Q: What does r²SCAN give for IrHf₂Ge [P2₁/m, monoclinic]?
A: The conventional cell volume (Z = 2) is 150.0 Å³.

Q: What does GGA-PBEsol give for NiSi₂P₃ [Imm2, orthorhombic]?
A: The conventional cell volume (12 atoms) is 204.0 Å³.

Task: estimate the PET-MAD-S 1.6 (machine-learned potential) result for ZnMg₃S₃Se [Pmm2, orthorhombic].
Answer: conventional cell volume 181.5 Å³ and number of formula units Z 1

Task: estimate the LDA result for 2H-CuScO₂.
Answer: conventional cell volume (Z = 2) 97.15 Å³

Task: estimate the SevenNet-l3i5 (machine-learned potential) result for AlScIn₂O₆ [R3̄, rhombohedral].
Answer: conventional cell volume (hexagonal axes) 347.2 Å³ and number of formula units Z 3

Q: What does HSE06 give for Cu2CdGeSSe3 [Cm]?
A: The conventional cell volume is 360.4 Å³ and the number of formula units Z is 2.

Q: What does r²SCAN give for B1 silver monochloride?
A: The conventional cell volume is 170.1 Å³ and the number of formula units Z is 4.

Q: What does WC give for CuAu-ordered copper indium disulfide [P4̄m2, tetragonal]?
A: The conventional cell volume (4 atoms) is 82.99 Å³.

Q: What does r²SCAN give for LaYNi2 [Amm2]?
A: The conventional cell volume (Z = 2) is 170.0 Å³ and the volume per atom is 21.25 Å³.

Task: estimate the PET-OMat-S (machine-learned potential) result for InK₂CsCl₆ [R3, rhombohedral].
Answer: conventional cell volume (hexagonal axes, 30 atoms) 1079 Å³ and volume per atom 35.97 Å³

Q: What does r²SCAN give for Au₃PtCs₅ [Aea2, orthorhombic]?
A: The conventional cell volume is 1509 Å³ and the number of formula units Z is 4.

Q: What does GGA-PBEsol give for Al₄GaBAs₆ [Cm, monoclinic]?
A: The conventional cell volume is 507.1 Å³ and the number of formula units Z is 2.

Task: estimate the r²SCAN result for ScInO₃ [R3m, rhombohedral].
Answer: conventional cell volume (hexagonal axes) 193.7 Å³ and number of atoms in the cell 15

Q: What does PET-OMat-S (machine-learned potential) give for Li4MgN2 [R-3m]?
A: The conventional cell volume (hexagonal axes) is 230.5 Å³, the number of atoms in the cell is 21 and the volume per atom is 10.98 Å³.

Q: What does r2SCAN+rVV10 give for In₃Ca₄Ge₄ [C2/m, monoclinic]?
A: The conventional cell volume (22 atoms) is 528.4 Å³ and the volume per atom is 24.02 Å³.

Q: What does PET-OMAD-S (machine-learned potential) give for Ag₃Mg [I4/mmm, tetragonal]?
A: The conventional cell volume (8 atoms) is 135.4 Å³ and the volume per atom is 16.92 Å³.

Q: What does OFR2 give for L12 AuCu₃?
A: The conventional cell volume is 51.24 Å³ and the number of formula units Z is 1.

Task: estimate the r2SCAN+rVV10 result for PtLaI [P3̄m1, trigonal].
Answer: conventional cell volume (Z = 2) 194.3 Å³

Q: What does HSE06 give for Y4Sc2C3 [C2/m]?
A: The conventional cell volume (Z = 2) is 383.1 Å³ and the volume per atom is 21.29 Å³.

Q: What does GGA-PBEsol give for TiScGe [P4/nmm, tetragonal]?
A: The conventional cell volume is 107.9 Å³ and the number of formula units Z is 2.

Task: estimate the r2SCAN+U+rVV10 result for V₃KSi₆O₁₇ [Cm, monoclinic].
Answer: conventional cell volume (Z = 4) 1402 Å³ and volume per atom 12.98 Å³

Q: What does LDA give for WMoS3Se [P3m1]?
A: The conventional cell volume (6 atoms) is 106.1 Å³.

Q: What does PET-OMat-S (machine-learned potential) give for Fe₂MnB [I4̄, tetragonal]?
A: The conventional cell volume (Z = 8) is 299.5 Å³.

Task: estimate the r2SCAN+rVV10 result for C₆H₆N₂O₂ [P2₁/c, monoclinic].
Answer: conventional cell volume (Z = 4) 556.2 Å³